Task: estimate the HSEsol result for Ta4WMo (P4/mmm).
Answer: conventional cell volume (6 atoms) 101.0 Å³

Q: What does r2SCAN give for Ni9Fe3Mg2P7 (No. 174)?
A: The conventional cell volume (Z = 1) is 249.5 Å³.

Q: What does r2SCAN+rVV10 give for CrO3 (No. 62)?
A: The volume of the unit cell is 202.9 Å³ and the number of formula units Z is 4.

Q: What does r2SCAN give for MgZn2S3 (Cc)?
A: The unit cell volume (Z = 4) is 493.9 Å³.

Q: What does r2SCAN+rVV10 give for RuAg3I2Cl6 (No. 12)?
A: The volume of the conventional unit cell (24 atoms) is 600.2 Å³.

Task: estimate the r2SCAN result for SnZn2F6 (No. 162).
Answer: unit-cell volume (9 atoms) 125.8 Å³

Q: What does r2SCAN give for InBiTl2S4 (No. 10)?
A: The volume of the unit cell is 206.8 Å³ and the number of formula units Z is 1.

Q: What does r2SCAN+rVV10 give for ULa3Rb3S8 (No. 166)?
A: The cell volume V (hexagonal axes, Z = 3) is 1431 Å³.

Q: What does PBEsol give for PbSnSr2Si (No. 6)?
A: The unit cell volume (5 atoms) is 150.5 Å³ and the volume per atom is 30.10 Å³.

Task: estimate the r2SCAN result for NbKN2 (No. 19).
Answer: unit-cell volume 296.5 Å³ and number of atoms in the cell 16

Task: estimate the HSE06 result for Ir2CdGe2 (No. 139).
Answer: unit cell volume 173.0 Å³ and number of atoms in the cell 10

Task: estimate the MACE-MPA-0 (machine-learned potential) result for ZrLi2TeO6 (No. 146).
Answer: volume of the unit cell (hexagonal axes) 338.5 Å³ and number of atoms in the cell 30

Task: estimate the r2SCAN result for MgAgCl3 (No. 63).
Answer: volume of the conventional unit cell (Z = 4) 415.4 Å³ and volume per atom 20.77 Å³

Task: estimate the r2SCAN+rVV10 result for AlCdGeAs3 (No. 9).
Answer: conventional cell volume 578.9 Å³, number of formula units Z 4 and volume per atom 24.12 Å³

Q: What does r2SCAN give for Re5Ce12C15 (No. 189)?
A: The conventional cell volume is 545.3 Å³ and the number of atoms in the cell is 32.

Task: estimate the MS-PBEl result for NbTa4VC6 (No. 164).
Answer: volume of the conventional unit cell (12 atoms) 129.2 Å³

Task: estimate the r2SCAN+D3(BJ) result for TiAs2O6Cl2 (No. 147).
Answer: volume of the conventional unit cell (11 atoms) 216.2 Å³

Task: estimate the PET-OMat-S (machine-learned potential) result for InLi3 (No. 139).
Answer: cell volume V (Z = 2) 145.9 Å³

Q: What does SevenNet-0 (machine-learned potential) give for CaBF5 (No. 31)?
A: The conventional cell volume (14 atoms) is 161.1 Å³.

Q: What does r2SCAN+D4 give for BiI2Br (Pnma)?
A: The unit cell volume (Z = 4) is 663.7 Å³.

Task: estimate the HSE06 result for Cs2AlF5 (P4/mmm).
Answer: unit cell volume 169.7 Å³, number of formula units Z 1 and volume per atom 21.22 Å³

Task: estimate the rigid-ion Morse (force field) result for GeZr2O6 (No. 21).
Answer: cell volume 428.4 Å³ and number of formula units Z 2

Q: What does r2SCAN+rVV10 give for NiW2Ta3 (No. 123)?
A: The conventional cell volume is 95.40 Å³ and the number of formula units Z is 1.

Task: estimate the PBEsol result for Cd2SrWO6 (C2/m).
Answer: unit cell volume 273.7 Å³ and number of formula units Z 2

Task: estimate the r2SCAN result for WRuN2 (Cc).
Answer: volume of the unit cell 339.4 Å³, number of formula units Z 8 and volume per atom 10.61 Å³

Task: estimate the rSCAN result for ordered Hg0.5Mg0.5S0.25Te0.5Se0.25 (No. 38).
Answer: unit cell volume 481.4 Å³, number of atoms in the cell 16 and volume per atom 30.09 Å³

Task: estimate the r2SCAN+rVV10 result for SnAlBa (No. 187).
Answer: cell volume (3 atoms) 96.21 Å³

Task: estimate the r2SCAN result for AlGa2Fe6 (No. 12).
Answer: unit-cell volume (18 atoms) 225.4 Å³

Task: estimate the GFN1-xTB (tight binding) result for Ga2InAl7P10 (No. 6).
Answer: unit cell volume 441.8 Å³, number of formula units Z 1 and volume per atom 22.09 Å³

Q: What does r2SCAN give for AlNi2Ti2P (No. 160)?
A: The unit cell volume (hexagonal axes, 18 atoms) is 259.8 Å³.

Q: What does PET-OMat-S (machine-learned potential) give for SnCuLi2 (No. 216)?
A: The cell volume V (16 atoms) is 249.3 Å³.

Task: estimate the PBEsol+U result for UCs2Cl6 (No. 164).
Answer: unit-cell volume 290.2 Å³, number of formula units Z 1 and volume per atom 32.24 Å³